With r²SCAN shifted to the HSE06 gap, we obtain for monoclinic Na3CuTi2S6 in C2/m a b-axis refractive index at 589 nm of 2.57, a refractive index at 589 nm approximately along c* of 2.56 and a refractive index for 589 nm light polarised at an angle of 8° to the a-axis of 2.79.
With r²SCAN+rVV10 shifted to the HSE06 gap, we obtain for trigonal KSrPuBr6 in P-31c a refractive index at 589 nm (E ⊥ c) of 1.69 and a refractive index at 589 nm for light polarized along c of 1.67.
With r²SCAN+rVV10 shifted to the HSE06 gap, we obtain for triclinic CuC3N3H4Br in P-1 a refractive index for 589 nm light polarised at an angle of 54° to the a-axis of 1.70, an index of refraction at 589 nm for light polarized almost perpendicular to the ac-plane of 1.87 and a n at 589 nm along the indicatrix axis 34° from the crystallographic c axis of 1.95.
Calculations on Ca2PbCdCl8 in P2/m with r²SCAN+rVV10 shifted to the HSE06 gap yield a refractive index for 589 nm light polarised at an angle of 41° to the a-axis of 1.83, a n at 589 nm along the indicatrix axis 41° from the crystallographic c axis of 1.85 and a b-axis refractive index at 589 nm of 1.89.
Calculations on tetragonal BiInSnO6 in P42nm with r²SCAN shifted to the HSE06 gap yield a refractive index at 589 nm (E ⊥ c) of 2.45 and a refractive index at 589 nm for light polarized along c of 2.33.
Calculations on C11H18N2Sn in P-1 with r²SCAN+rVV10 shifted to the HSE06 gap yield a RI at 589 nm (vibration direction 51° from b) of 1.65, a n at 589 nm along the indicatrix axis 35° from the crystallographic c axis of 1.85 and a RI at 589 nm (vibration direction 46° from b) of 1.96.
With r²SCAN+rVV10 shifted to the HSE06 gap, we obtain for monoclinic C8H6FKO3 in P21/c a b-axis refractive index at 589 nm of 1.62, a n at 589 nm along the indicatrix axis 30° from the crystallographic c axis of 1.68 and a refractive index for 589 nm light polarised at an angle of 28° to the a-axis of 1.81.
Calculations on Sr2FeSbO6 in P21/c with r²SCAN+U shifted to the HSE06 gap yield a n at 589 nm along the indicatrix axis 29° from the crystallographic c axis of 2.07, a RI at 589 nm (vibration direction 33° from b) of 2.08 and a refractive index for 589 nm light polarised at an angle of 29° to the a-axis of 2.09.
With r²SCAN+rVV10 shifted to the HSE06 gap, we obtain for triclinic C12H18Cl2N2O2 in P-1 a RI at 589 nm (vibration direction 33° from b) of 1.56, a n at 589 nm along the indicatrix axis 18° from the crystallographic c axis of 1.84 and a refractive index for 589 nm light polarised at an angle of 40° to the a-axis of 1.86.
With r²SCAN+U shifted to the HSE06 gap, we obtain for monoclinic Na2FeAlO4 in P2/m an index of refraction at 589 nm for light polarized perpendicular to the ab-plane of 1.78, a b-axis refractive index at 589 nm of 1.92 and a refractive index n along [100] at λ = 589 nm of 1.94.
With r²SCAN shifted to the HSE06 gap with spin–orbit coupling, we obtain for tetragonal CsNpF8 in P4/nmm a refractive index at 589 nm (E ⊥ c) of 1.92 and a refractive index at 589 nm for light polarized along c of 1.94.
With r²SCAN shifted to the HSE06 gap, we obtain for orthorhombic Zn2TiON2 in Cmc21 a refractive index n along [100] at λ = 589 nm of 2.61, a b-axis refractive index at 589 nm of 2.36 and a refractive index at 589 nm for light polarized along c of 2.31.
With r²SCAN shifted to the HSE06 gap, we obtain for monoclinic HgTi(AsO4)2 in C2/m a b-axis refractive index at 589 nm of 1.88, an index of refraction at 589 nm for light polarized perpendicular to the ab-plane of 1.92 and a refractive index n along [100] at λ = 589 nm of 2.00.
With r²SCAN shifted to the HSE06 gap, we obtain for tetragonal K2NaBiO4 in I-4 a refractive index at 589 nm (E ⊥ c) of 1.86 and a refractive index at 589 nm for light polarized along c of 1.83.
With r²SCAN+U shifted to the HSE06 gap, we obtain for triclinic Mg3Fe2O5 in P-1 a n at 589 nm along the indicatrix axis 36° from the crystallographic c axis of 1.92, a RI at 589 nm (vibration direction 53° from b) of 1.95 and a refractive index for 589 nm light polarised at an angle of 23° to the a-axis of 1.98.
Calculations on CuCrO2 in C2/m with r²SCAN+U shifted to the HSE06 gap yield an index of refraction at 589 nm for light polarized perpendicular to the ab-plane of 2.36, a b-axis refractive index at 589 nm of 2.61 and a refractive index n along [100] at λ = 589 nm of 2.62.
Calculations on orthorhombic Sr3SbP in Pnma with r²SCAN+rVV10 shifted to the HSE06 gap yield a refractive index n along [100] at λ = 589 nm of 3.62, a b-axis refractive index at 589 nm of 3.49 and a refractive index at 589 nm for light polarized along c of 3.39.
With r²SCAN+U shifted to the HSE06 gap, we obtain for rhombohedral KLi2CeBr6 in R3 a refractive index at 589 nm (E ⊥ c) of 1.70 and a refractive index at 589 nm for light polarized along c of 1.69.
With r²SCAN shifted to the HSE06 gap, we obtain for orthorhombic RbMnAsO in Pmc21 a refractive index n along [100] at λ = 589 nm of 2.19, a b-axis refractive index at 589 nm of 2.65 and a refractive index at 589 nm for light polarized along c of 1.99.
With r²SCAN+rVV10 shifted to the HSE06 gap, we obtain for monoclinic CsTlZnBr4 in P21/m a b-axis refractive index at 589 nm of 1.93, a refractive index for 589 nm light polarised at an angle of 40° to the a-axis of 1.97 and a n at 589 nm along the indicatrix axis 17° from the crystallographic c axis of 1.98.
Calculations on HfV3O9 in Cc with r²SCAN+U shifted to the HSE06 gap yield a refractive index for 589 nm light polarised at an angle of 3° to the a-axis of 2.21, a b-axis refractive index at 589 nm of 2.51 and a refractive index at 589 nm approximately along c* of 2.74.
Calculations on CHF2KO4S2 in P21/c with r²SCAN+rVV10 shifted to the HSE06 gap yield a b-axis refractive index at 589 nm of 1.54, a refractive index for 589 nm light polarised at an angle of 17° to the a-axis of 1.62 and a n at 589 nm along the indicatrix axis 12° from the crystallographic c axis of 1.67.
With r²SCAN shifted to the HSE06 gap, we obtain for monoclinic TlCrS2 in P21/m a refractive index for 589 nm light polarised at an angle of 6° to the a-axis of 3.83, a refractive index at 589 nm approximately along c* of 4.02 and a b-axis refractive index at 589 nm of 4.04.
Calculations on orthorhombic LaMn2CmO6 in Pmc21 with r²SCAN+U shifted to the HSE06 gap yield a refractive index n along [100] at λ = 589 nm of 2.47, a b-axis refractive index at 589 nm of 2.72 and a refractive index at 589 nm for light polarized along c of 2.62.
With r²SCAN+rVV10 shifted to the HSE06 gap, we obtain for trigonal CsRbNaAs in P-3m1 a refractive index at 589 nm (E ⊥ c) of 3.04 and a refractive index at 589 nm for light polarized along c of 2.98.
Calculations on rhombohedral Cs4BaV6O18 in R3c with r²SCAN shifted to the HSE06 gap yield a refractive index at 589 nm (E ⊥ c) of 1.88 and a refractive index at 589 nm for light polarized along c of 1.89.
Calculations on TmCrO4 in I4122 with r²SCAN+U shifted to the HSE06 gap yield a refractive index at 589 nm (E ⊥ c) of 2.52 and a refractive index at 589 nm for light polarized along c of 2.64.
With r²SCAN+rVV10 shifted to the HSE06 gap, we obtain for monoclinic Na2CaCeSe4 in P2/m a n at 589 nm along the indicatrix axis 40° from the crystallographic c axis of 2.55, a b-axis refractive index at 589 nm of 2.94 and a refractive index for 589 nm light polarised at an angle of 21° to the a-axis of 2.96.
With r²SCAN+rVV10 shifted to the HSE06 gap, we obtain for monoclinic Rb3LaSm2Te6 in C2/m an index of refraction at 589 nm for light polarized perpendicular to the ab-plane of 2.57, a b-axis refractive index at 589 nm of 2.85 and a refractive index n along [100] at λ = 589 nm of 2.85.
Calculations on NbV3O10 in P-4m2 with r²SCAN+rVV10 shifted to the HSE06 gap yield a refractive index at 589 nm (E ⊥ c) of 2.46 and a refractive index at 589 nm for light polarized along c of 2.23.
Calculations on monoclinic Na2TlAg3Cl6 in C2/m with r²SCAN+rVV10 shifted to the HSE06 gap yield a b-axis refractive index at 589 nm of 2.00, a refractive index for 589 nm light polarised at an angle of 39° to the a-axis of 2.00 and a n at 589 nm along the indicatrix axis 51° from the crystallographic c axis of 2.03.
Calculations on tetragonal Cs2YbBrCl3 in I4mm with r²SCAN shifted to the HSE06 gap with spin–orbit coupling yield a refractive index at 589 nm (E ⊥ c) of 1.74 and a refractive index at 589 nm for light polarized along c of 1.70.